First-principles data

r2SCAN+rVV10 with HSE06 band edges gives cubic KBr(110)/tetragonal AlGaAs₂(112) [zincblende (110)] a valence-band edge of KBr above that of AlGaAs₂ of -2.36 eV and a conduction-band edge of KBr above that of AlGaAs₂ of 1.41 eV.
HSE06 gives interstitial C in amorphous LaAlO3 (remark: this method missed its lab check; a learned potential made the glass; often inside a band) a spread (1σ) across sites of the vertical defect level above E_v for charge +1 to 0 of 0.34 eV and a spread (1σ) across sites of the vertical defect level above E_v for charge -1 to -2 of 0.25 eV.
r²SCAN gives tetragonal Al2 Bi1 Sc5 (I4/mcm) a plasma energy ħω_p of 1.84 eV, an RMS Fermi velocity of 2.12 ×10⁵ m/s, a product of resistivity and mean free path of 33.2 ×10⁻¹⁶ Ω m², a minimum unscreened plasma frequency of 1.77 eV, a largest principal value of ω_p of 1.88 eV and an electrical resistivity times electron mean free path (ρ·λ) for transport along the best axis of 32.1 ×10⁻¹⁶ Ω m².
HSE06 gives an As_Si center in larnite (calcium orthosilicate) a trap level E_t − E_v (1-/1+) of 3.91 eV and a trap depth E_c − E_t (1-/1+) of 2.73 eV.
r²SCAN predicts that Ba3Y2Cu2PtO10 (C2/m) (remark: without LO-TO splitting) has a maximum zone-center phonon frequency (no LO-TO splitting) of 633 cm^-1.
r2SCAN+rVV10 and r2SCAN gives tetragonal Ag1 Ge1 In1 Se4 (I-4) a C16 of 1.4 GPa.
HSE06 gives trigonal Li1 Mg1 Na1 Se2 (P3m1) a computed E_g of 3.10 eV.
r2SCAN+U predicts that CuInF5 (C2/c) has a d_NN(Cu–F) of 1.89 Å and a d_NN(In–F) of 2.05 Å.
r2SCAN+rVV10 predicts that cubic NdMg₂(100) grown on SnSe(010) (Cmcm) (remark: this method failed a lab check: work of separation) has a work per unit area to separate the interface into two free surfaces of 1.27 J/m2.
r²SCAN gives monoclinic Fe1 P4 Ru1 (P2/m) (remark: without LO-TO splitting) a maximum zone-center phonon frequency (no LO-TO splitting) of 497 cm^-1.
r²SCAN predicts that trigonal C1 Ga1 Mn1 Ta1 (P-3m1) has a volume of 12.9 Å³ per atom.
r2SCAN+rVV10 gives Sc2Te3 (R-3) (at 300 K) a lattice thermal conductivity along the a axis of 3.7 W/m·K, a b-axis lattice thermal conductivity of 3.7 W/m·K and a c-axis lattice thermal conductivity of 3.0 W/m·K.
r2SCAN+rVV10 gives orthorhombic CH₆N₂O₃ (Pbcn) a ΔH_f of -0.58 eV per atom.
r2SCAN+rVV10 predicts that orthorhombic ordered ZnTe₀.₈S₀.₂ (Imm2) has a phonon free energy at 50 K of 26 meV per atom, a phonon free energy at 100 K of 20 meV per atom, a phonon free energy at 298 K of -39 meV per atom, a phonon free energy at 600 K of -189 meV per atom and a phonon free energy at 1000 K of -448 meV per atom.
HSE06 predicts that V_Hf–V_O in monoclinic hafnium(IV) oxide (remark: the host may rearrange around v_Hf–v_O(0)) has a metastable trap level E_t − E_v (1-/0) of 1.86 eV and a metastable trap depth E_c − E_t (1-/0) of 3.83 eV.
r²SCAN gives La2MnTiS6 (P21/c) (at 300 K) a third-order anharmonic force in classically sampled thermal configurations as a percent of the harmonic force of 18, a percent 4-phonon contribution to τ⁻¹ of heat-carrying phonons of 11 and a tunnelling contribution as a percentage of thermal conductivity of 27.
PBEsol gives tetragonal O8 Si2 Sn1 Zr1 (I-4) (1 + 1 superlattice) a median photon energy of the optical transitions of 9.258 eV.
HSE06+SOC gives spinel mercury thioindate a S (undoped, 900 K) of -628 μV K⁻¹.
r2SCAN+SOC gives tetragonal Co1 Mn1 Si2 Y2 (P-4m2) an orbital contribution to the Co magnetic moment with spins oriented along the c axis of 0.054 μ_B and an orbital magnetic moment of cobalt with spins along the a axis of 0.039 μ_B.
r²SCAN gives hexagonal Ba1 Mg6 Sn4 (P-6m2) an unscreened Drude plasma frequency ħω_p of 3.12 eV, a minimum unscreened plasma energy over polarizations of 1.76 eV, an energy of the lowest plasmon mode of 11.76 eV, an absorptance averaged over the solar spectrum in the opaque limit of 44 %, a luminous transmittance of a 10 nm thick film of 13 % and a spectral width of the hyperbolic regime of 0.00 eV.
r²SCAN predicts that orthorhombic Ru2 Si2 Sr1 (Fddd) has a K_0 of 119 GPa.
r²SCAN gives tetragonal Al5 Cu1 Rh4 (P4/mmm) a computed E_g of 0.00 eV.
r²SCAN predicts that monoclinic Ca3 Ge3 Zn1 (C2/m) has an electronic density of states at the Fermi level N(E_F) of 0.21 per eV per atom.
r²SCAN predicts that rhombohedral As2 Ba2 O8 Sr1 (R-3m) has a volume of 15.3 Å³ per atom.
r2SCAN with HSE06 band edges gives Sc on Al's site in ScAl3N4 (Cm) (site 2a at 0.75 0 0.42) a trap level E_t − E_v (1-/0) of 4.95 eV.
HSE06 gives chalcopyrite copper gallium ditelluride (+3% uniaxial strain along [110], other dimensions held) (remark: without LO-TO splitting) a maximum zone-center phonon frequency (no LO-TO splitting) of 204 cm^-1.
r²SCAN predicts that tetragonal Cr1 Mn1 Rh2 (P4/mmm) has a lightness (L*) of 81, an a* of 1, a CIELAB b* of -4 and a CIELAB chroma of 5.
HSE06 predicts that tetragonal Mg4 Mn1 S1 Te4 (I-4) has a computed smallest direct band-gap energy E_g,dir of 3.22 eV and a computed E_g^SOC of 3.04 eV.
HSE06 gives tetragonal Ca2 Ga1 Nb1 O6 (I4/m) a min. optical phonon freq. at Γ (imag. as negative) of -126.9 cm^-1.
PBEsol gives tetragonal As2 Fe1 Ni1 Sr1 (I-4m2) a current-weighted electron mean free path at 300 K of 3.3 nm and an absolute spin polarisation of the current of 0.0 %.
r2SCAN+U gives trigonal F9 Ni2 Pb1 Tl3 (P-3m1) a size of the spin moment per nickel atom with spin-orbit interaction included of 1.73 μ_B.
r²SCAN predicts that tetragonal Cu4 La1 Y3 (P4/mmm) has a ΔH_f of -0.18 eV per atom.